crystal  space group  theory  result
GeSi5  I-4m2  PET-OMAD-S (machine-learned potential)  unit-cell volume (12 atoms) 244.9 Å³
α-gallium oxide  R-3c, no. 167  PBEsol  unit-cell volume (hexagonal axes) 292.0 Å³; number of atoms in the cell 30; volume per atom 9.735 Å³
Nb2FeCo  P2/c  r2SCAN  unit-cell volume 1062 Å³; number of atoms in the cell 72
TaMoSi3C5  P3m1  r2SCAN  unit-cell volume 115.9 Å³; number of formula units Z 1; volume per atom 11.59 Å³
intermetallic Pt₃CuAl₂  P4/mmm, no. 123  r2SCAN  unit-cell volume 84.00 Å³; number of formula units Z 1; volume per atom 14.00 Å³
Rb₃YAc₂Se₆ (rubidium yttrium actinium selenide)  C2/m, no. 12  r²SCAN+rVV10  unit-cell volume (Z = 2) 815.5 Å³
Pt₂Ni₃Ge₂Si₃  P3m1, no. 156  r2SCAN  unit-cell volume 151.9 Å³; number of atoms in the cell 10; volume per atom 15.19 Å³
intermetallic YAu₂  I4/mmm, no. 139  PBE  unit-cell volume (6 atoms) 127.9 Å³
intermetallic Ir₂NiCuAl₄  Amm2, no. 38  PET-OMat-S (machine-learned potential)  unit-cell volume 212.3 Å³; number of atoms in the cell 16
Ni₂Te₃ (nickel telluride)  R-3c, no. 167  r2SCAN  unit-cell volume (hexagonal axes) 647.4 Å³; number of formula units Z 6; volume per atom 21.58 Å³
CaHgAs (calcium mercury arsenide)  P6₃/mmc, no. 194  PBEsol  unit-cell volume 141.9 Å³; number of formula units Z 2
intermetallic Ba₃Pt₄In₄  I-43m, no. 217  r2SCAN  unit-cell volume 604.3 Å³; number of formula units Z 2
intermetallic Co₃Ni  R-3m, no. 166  AM05  unit-cell volume (hexagonal axes) 124.0 Å³; number of formula units Z 3
KHgSb (potassium mercury antimonide)  P6₃/mmc, no. 194  r²SCAN+rVV10  unit-cell volume (6 atoms) 200.8 Å³; volume per atom 33.46 Å³
NaCaSb (sodium calcium antimonide)  P-62m, no. 189  r2SCAN  unit-cell volume (Z = 3) 259.6 Å³; volume per atom 28.84 Å³
Ba₂AlMoO₆ (barium aluminum molybdenum oxide)  C2/m, no. 12  r²SCAN+U  unit-cell volume 534.0 Å³; number of formula units Z 4
NaGeAsO5  C2/c  r2SCAN  unit-cell volume (Z = 4) 346.9 Å³
intermetallic HfPdAuGa  F-43m, no. 216  r2SCAN  unit-cell volume (16 atoms) 271.8 Å³
Ca₂ScNbO₆ (calcium scandium niobium oxide)  R3, no. 146  r2SCAN  unit-cell volume (hexagonal axes, 30 atoms) 374.1 Å³
Sc₂AsSe  P4/mmm, no. 123  HSE06  unit-cell volume (4 atoms) 80.79 Å³
In₂GaAlO₆ (indium gallium aluminum oxide)  P-6m2, no. 187  LDA  unit-cell volume 110.4 Å³; number of atoms in the cell 10
RbInP (rubidium indium phosphide)  C2/m, no. 12  r2SCAN  unit-cell volume 349.9 Å³; number of atoms in the cell 12
intermetallic ScLa₂Ga₃  P4/mmm, no. 123  AM05  unit-cell volume 139.3 Å³; number of atoms in the cell 6; volume per atom 23.21 Å³
Sc₅AgSe₈ (scandium silver selenide)  F-43m, no. 216  N12  unit-cell volume (Z = 4) 1369 Å³; volume per atom 24.45 Å³